| Compound | Symmetry | Functional | Electronic density of states N(E_F) with SO coupling [per eV per atom] |
|---|---|---|---|
| UHTeBr | R3m | r²SCAN+rVV10 | 0.06 |